With LDA+SOC, we obtain for MgScTi [I4mm] a volume of the unit cell (6 atoms) of 118.1 Å³ and a volume per atom of 19.68 Å³.
With rev-vdW-DF2, we obtain for RhCu₅Al₂ [R3̄m, rhombohedral] a volume of the unit cell (hexagonal axes) of 306.7 Å³ and a number of formula units Z of 3.
With r2SCAN, we obtain for MgGa₂GeN₄ [Cmc2₁, orthorhombic] a volume of the unit cell of 1478 Å³ and a number of atoms in the cell of 128.
With rMS-RPBEl, we obtain for PbF2 [Fm-3m] a volume of the unit cell (12 atoms) of 218.0 Å³.
With PBE, we obtain for GdMg₃ [Pm3̄m, cubic] a volume of the unit cell (Z = 1) of 103.4 Å³.
With PET-OMat-S (machine-learned potential), we obtain for BiNb₂SbS₄ [P3̄m1, trigonal] a volume of the unit cell (8 atoms) of 173.2 Å³ and a volume per atom of 21.64 Å³.
With PET-OMat-S (machine-learned potential), we obtain for TiCuB [R3m, rhombohedral] a volume of the unit cell (hexagonal axes) of 211.2 Å³ and a number of atoms in the cell of 18.
With r²SCAN+SOC, we obtain for Nb₂TaTiSi₂ [Immm, orthorhombic] a volume of the unit cell (Z = 2) of 193.8 Å³.
Calculations on Ca3Pd2Au4 [C2/m] with r2SCAN yield a volume of the unit cell (Z = 2) of 397.6 Å³.
Calculations on Mg2Si [Fm-3m] with r2SCAN yield a volume of the unit cell (Z = 4) of 254.5 Å³ and a volume per atom of 21.21 Å³.
With r²SCAN+rVV10, we obtain for Cs₂TlRuCl₆ [Fm3̄m, cubic] a volume of the unit cell of 1205 Å³ and a number of formula units Z of 4.
With rev-vdW-DF2, we obtain for Zr₂Se₃Te [P6̄m2, hexagonal] a volume of the unit cell of 315.4 Å³ and a number of formula units Z of 2.